First-principles data

r2SCAN+rVV10 gives AgZn2Cl5 [Cmcm] a hole mass (along a) of 8.4 m_e, a hole mass (along b) of 8.6 m_e and a hole mass (along c) of 15 m_e.

r²SCAN gives CaCu2C2 [Fddd] a volume of 12.4 Å³/atom.

r2SCAN+rVV10 shifted to the HSE06 gap gives C12H16Cl3N8Ru [C2/c] a computed onset above band gap of 0.32 eV, an onset of direct absorption at 10 per μm of 4.29 eV, a direct absorption at 589 nm of 0.33 per μm and an efficiency of an ideal solar cell 0.5 μm thick by direct absorption of 4.9 %.

r2SCAN+rVV10 predicts that C8H16N2O6S [C2/c] has an electrons per atom (filled shells, C 2p) of 2.6, a band centre from the valence band top (filled shells, C 2p) of -4.92 eV, an electrons per atom (filled shells, H 1s) of 0.5, a band centre from the valence band top (filled shells, H 1s) of -6.37 eV, an electrons per atom (filled shells, O 2p) of 4.8 and a band centre from the valence band top (filled shells, O 2p) of -3.08 eV.

r²SCAN predicts that CoNi3Ge4 [Pm] has a mean interband ε2 from 800 to 2500 nm of 23.

r²SCAN gives BaAg4Sn6 [P-6m2] a nearest neighbours (Ag–Sn) of 2.88 Å and a nearest neighbours (Ba–Sn) of 3.67 Å.

r2SCAN+rVV10 gives C7H24NNaO5S2 [P-1] a mean electron mass of 2.10 m_e.

r2SCAN+rVV10 predicts that C20H8S2 [P2_1/c] (at 6 GPa) has a computed band gap of 2.07 eV.